{"compound": "ZnCd3SeTe3", "space_group": "Pmm2, orthorhombic", "method": "DFT-PBEsol", "cell volume [Å³]": 247.5, "number of atoms in the cell": 8}
{"compound": "magnesium gallate", "space_group": "Imma, orthorhombic", "method": "hybrid DFT (HSE06)", "cell volume (Z = 8) [Å³]": 571.2}
{"compound": "TiRu", "space_group": "R-3m, rhombohedral", "method": "SevenNet-0 (machine-learned potential)", "unit cell volume (hexagonal axes, Z = 3) [Å³]": 93.59, "volume per atom [Å³]": 15.60}
{"compound": "tetragonal lithium indium oxide", "method": "DFT (r2SCAN)", "unit cell volume (16 atoms) [Å³]": 174.2}
{"compound": "palladium", "space_group": "Fm-3m, cubic", "method": "DFT-PBEsol", "cell volume V [Å³]": 58.50, "number of atoms in the cell": 4}
{"compound": "cesium hexafluorogermanate", "space_group": "P-3m1, trigonal", "method": "DFT (r2SCAN)", "unit cell volume (9 atoms) [Å³]": 162.8, "volume per atom [Å³]": 18.09}
{"compound": "perovskite rubidium manganese fluoride", "space_group": "Pm-3m, cubic", "method": "MACE-MPA-0 (machine-learned potential)", "remark": "not the ground state", "cell volume V (Z = 1) [Å³]": 81.22, "volume per atom [Å³]": 16.24}
{"compound": "Au3Al2GaSe6", "space_group": "C2/m", "method": "DFT (r2SCAN)", "cell volume V [Å³]": 558.0, "number of formula units Z": 2, "volume per atom [Å³]": 23.25}
{"compound": "YAl2GaN4", "space_group": "Pm, monoclinic", "method": "SevenNet-0 (machine-learned potential)", "unit cell volume (Z = 1) [Å³]": 102.1}
{"compound": "V2O5", "space_group": "Pmmn", "method": "hybrid DFT (HSE06)", "unit cell volume [Å³]": 193.5, "number of atoms in the cell": 14, "volume per atom [Å³]": 13.82}
{"compound": "MgZnGaPN4", "space_group": "Pc, monoclinic", "method": "hybrid DFT (HSE06)", "unit cell volume (Z = 2) [Å³]": 172.6, "volume per atom [Å³]": 10.79}
{"compound": "bismuth", "space_group": "Im-3m, cubic", "method": "DFT (r2SCAN)", "unit cell volume [Å³]": 62.21, "number of atoms in the cell": 2}
{"compound": "VAu2", "space_group": "Immm", "method": "DFT-PBEsol", "conventional cell volume [Å³]": 95.21, "number of atoms in the cell": 6, "volume per atom [Å³]": 15.87}
{"compound": "Pb4SSeTe2", "space_group": "P4mm", "method": "GFN1-xTB (tight binding)", "volume of the unit cell (8 atoms) [Å³]": 218.2}
{"compound": "Li2Pb2S3", "space_group": "C2/m", "method": "r2SCAN+rVV10", "unit-cell volume [Å³]": 312.5, "number of atoms in the cell": 14}
{"compound": "Mg2RuIn", "space_group": "Cmcm, orthorhombic", "method": "DFT (r2SCAN)", "cell volume [Å³]": 308.8, "number of atoms in the cell": 16, "volume per atom [Å³]": 19.30}